Compound; Symmetry; Case; Functional; Remark; Result; lab value
monoclinic Cu1 Pb1 Rb1 S2; P2/c; -; r2SCAN+rVV10; -; "field gradient Vzz (Rb) 1.24 ×10²¹ V/m²; field gradient's asymmetry (Rb) 0.42; quadrupole coupling size (Rb) 4.02 MHz; highest NQR line (Rb) 2.07 MHz; field gradient Vzz (Pb) 31.1 ×10²¹ V/m²; field gradient's asymmetry (Pb) 0.02"; -
cubic Hf3 O8 Si1; P-43m; at a temperature of 600 K; r²SCAN; -; "frequency below which heat is carried (50%) 80 cm-1; frequency below which heat is carried (90%) 381 cm-1"; -
trigonal C1 N1 Nb2 Ta2; P3m1; -; MS1; -; energy of formation -0.66 eV/atom; -
La4CuAu3; Pmm2; -; r²SCAN; -; "states at the Fermi level per eV per atom of its element (La 5d) 0.84; states at the Fermi level per eV per atom of its element (La 4f) 0.098; states at the Fermi level per eV per atom of its element (Cu 3d) 0.058; states at the Fermi level per eV per atom of its element (Au 5d) 0.044"; -
orthorhombic F8 Fe5 O4; Cmmm; -; r2SCAN+SOC; -; spin magnetisation 0.24 T; -
Ba2ScAlTe5; Cmc21; at 300 K; r2SCAN+rVV10; -; "lattice thermal conductivity (a) 2.6 W/(m K); lattice thermal conductivity (b) 0.63 W/(m K); lattice thermal conductivity (c) 0.94 W/(m K)"; -
amorphous O63.64La18.18Hf18.18; -; S_O center; HSE; "this method missed its lab check; a learned potential made the glass; often inside a band"; standard deviation over sites of the vertical level above valence band (charge +1 to +2) 0.35 eV; -
orthorhombic Ge1 O8 Y4; Pnma; N_O center, 4c site at fractional coordinates (0.4, 0.25, 0.31), growth optimized for forming this defect; r2SCAN with HSE06 band edges; -; "formation energy with Fermi level at valence band top (charge +2) 0.66 eV; formation energy with Fermi level at valence band top (charge +1) 1.68 eV; formation energy with Fermi level at valence band top (charge 0) 3.17 eV; formation energy with Fermi level at valence band top (charge -1) 4.73 eV"; -
orthorhombic C4 Cs2 N4 Pt1; Imma; -; r²SCAN; -; "energy above hull 0.0 meV/atom; cohesive energy 5.44 eV/atom; density 3.57 g/cm³; formation energy with spin-orbit coupling -0.281 eV/atom"; -
rhombohedral Ag1 Al8 Y3; R3m; -; r²SCAN; -; "electrons per atom (filled shells, Y 4d) 2.2; band centre from the Fermi level (filled shells, Y 4d) -1.99 eV; electrons per atom (filled shells, Ag 4d) 9.8; band centre from the Fermi level (filled shells, Ag 4d) -5.12 eV; electrons per atom (filled shells, Al 3p) 2.2; band centre from the Fermi level (filled shells, Al 3p) -3.37 eV"; -
tetragonal Pt2 Sn1 Y2; P4/mbm; -; r²SCAN; -; volume 21.9 Å³/atom; -
tetragonal Ag2 Al1 Sc1 Te4; I-4; -; r2SCAN+rVV10 and r2SCAN; -; "largest shear thickness coupling k2 0.6 %; largest clamped film e31f 0.13 C/m²; largest harvesting figure 0.18 GPa"; -
orthorhombic Al7 Ru1; Fmmm; -; r2SCAN+SOC; doubtful: the average over energy may be far from the value at the Fermi level itself, and can even change the other way; density of states within about 0.2 eV of the Fermi level 0.357 states/eV per atom; -
Bi10Mo3O24; C2; C on O's site, site 4c at 0.18 0.14 0.84, in the growth that favours it most; r2SCAN with HSE06 band edges; further charges may be stable; formation energy with Fermi level at valence band top (charge -2) 9.22 eV; -
monolayer GeS on Au(110); -; -; r2SCAN+rVV10; -; "unrelaxed work of separation 1.061 J/m²; spacing 2.349 Å; work function of the contact 5.065 eV; change of vacuum level on adding the sheet -0.725 eV"; -
In; R-3m; -; GGA-PBEsol; -; "density 7.329 g/cm³; mean distance to the nearest neighbour 3.159 Å; lattice constant a 3.528 Å; lattice constant c 7.243 Å; mean distance from In to its 6 nearest neighbours 3.159 Å"; In (face-centred tetragonal, I4/mmm): density 7.31 g/cm³ (293 K)
ScAg2Ga2; I4/mmm; -; PET-MAD-S 1.6 (machine-learned potential); -; volume 18.4 Å³/atom; -
monoclinic ordered GaP0.2As0.6Sb0.2; Cm; -; r²SCAN; -; energy of formation -0.40 eV/atom; -
trigonal Cu2 Ge2 Hf1 Sc1; P3m1; -; r²SCAN; -; "plasma frequency 3.08 eV; rms Fermi velocity 3.88 ×10⁵ m/s; resistivity times mean free path 20.8 ×10⁻¹⁶ Ω m²; lowest plasma frequency 2.51 eV; highest plasma frequency 3.32 eV; resistivity times mean free path along best axis 18.5 ×10⁻¹⁶ Ω m²"; -
LaSiO3F; P-62c; -; r²SCAN; -; "density 4.92 g/cm³; energy above competing phases 26 meV/atom; cohesive energy 6.62 eV/atom"; -
hexagonal Ni1 Si1 Y1; P-6m2; -; GGA-PBEsol; without LO-TO splitting; top optical phonon 343 cm-1; -
monoclinic Fe1 O4 Sb1; P2/c; -; r2SCANh; -; "largest atomic moment 3.98 μB; magnetisation 0.00 T; lead of parallel spins over the best other order -13 meV per magnetic atom"; -
orthorhombic Cu1 Rb1 S4 Y2; Cmcm; -; r²SCAN; -; highest polar longitudinal frequency 338 cm-1; -
tetragonal Ba3 N2 O1 Zn1(001) surface; P4/mmm; Ba-terminated, with N beneath, from the bulk band edges; HSE; The ionisation energy lies outside the usual range, so it may be wrong; surface ionization energy 1.40 eV; -
Ca2Fe9O13; C2/m; -; HSE; -; computed band gap 0.00 eV; -
cubic Ca3 Ge13 Rh4; Pm-3n; -; r²SCAN; -; "field gradient Vzz (Ca) 2.31 ×10²¹ V/m²; field gradient's asymmetry (Ca) 0.00; quadrupole coupling size (Ca) 2.28 MHz; highest NQR line (Ca) 0.488 MHz; field gradient Vzz (Rh) 4.31 ×10²¹ V/m²; field gradient's asymmetry (Rh) 0.00"; -
monoclinic B1 O3 Sb1; C2/c; -; r2SCAN+rVV10; -; "hole mass (along c) 3.1 m_e; hole mass (along b) 4.7 m_e; hole mass (normal to the bc plane) 8.6 m_e"; -
orthorhombic Ir2 Mg1 Rh1; Imm2; -; PBEsol+SOC; -; "electron phonon coupling lambda 0.26; three lowest branches share of lambda 35 %; superconducting temperature 0.00 K; superconducting temperature anisotropic 0.00 K; Sommerfeld coefficient with phonon enhancement 6.1 mJ/(K² mol of formula units); states of both spins at Fermi level 0.52 per eV per atom"; -
tetragonal Ge1 Mn2 W1; I4/mmm; -; r²SCAN; -; "mean Bader basin volume (Mn) 11.7 Å³; mean Bader basin volume (W) 17.2 Å³; mean Bader basin volume (Ge) 16.1 Å³"; -
amorphous ZrO2–TiO2–Y2O3 (63.7 mol% ZrO2, 24.6 mol% TiO2, 11.7 mol% Y2O3); -; -; r2SCAN with HSE06's shift; a learned potential made the glass; "computed Tauc gap 4.434 eV; refractive index at 633 nm 2.179"; -
Ga0.0625Al0.9375As/GaAs heterojunction, pseudomorphic on GaAs(001); -; -; HSE06+SOC; -; "electron barrier from the first layer into the second -0.117 eV; hole barrier from the first layer into the second -0.547 eV; computed first layer's gap 1.968 eV; computed second layer's gap 1.304 eV"; -
cubic Cr1 Fe7; Fm-3m; -; r²SCAN; -; "states at the Fermi level per eV per atom of its element (Cr 3d) 0.54; states at the Fermi level per eV per atom of its element (Fe 3d) 0.72"; -